HSE06 + spin-orbit coupling gives free holes in bismuth scandium vanadium oxide (BiScV$_{2}$O$_{8}$) (P$\bar{3}$m1) a thermopower S with 1e+18 carriers/cm³ at 900 K of 773 μV/K, a thermopower S with 1e+19 carriers/cm³ at 900 K of 574 μV/K, a thermopower S with 1e+20 carriers/cm³ at 900 K of 376 μV/K and a thermopower S with 1e+21 carriers/cm³ at 900 K of 178 μV/K.